DFT results

* Eu₃Ga₂P₄ in C2/c, #15: DFT (r2SCAN) volume of the conventional unit cell 847.4 Å³, number of formula units Z 4, volume per atom 23.54 Å³
* Ti₂HfZn₃ in P4/mmm, #123: DFT (r2SCAN) volume of the conventional unit cell (Z = 1) 96.09 Å³
* Sc₃ZrPt₂ in P4/mmm, #123: DFT (r2SCAN) volume of the conventional unit cell 117.4 Å³, number of formula units Z 1
* In in I4/mmm, #139: DFT (r2SCAN) volume of the conventional unit cell (2 atoms) 51.93 Å³
* KAgZrF₆ in P312, #149: DFT (PBEsol) volume of the conventional unit cell (Z = 1) 167.5 Å³
* RuPtCu₂Al₈ in C222, #21: PET-MAD-S 1.6 (machine-learned potential) volume of the conventional unit cell 365.4 Å³, number of atoms in the cell 24
* TeO₂ in Ima2, #46: MACE-MPA-0 (machine-learned potential) volume of the conventional unit cell 423.7 Å³, number of formula units Z 8, volume per atom 17.65 Å³
* Zn₄SSe₂Te in Pmm2, #25: DFT (LDA) volume of the conventional unit cell 175.1 Å³, number of atoms in the cell 8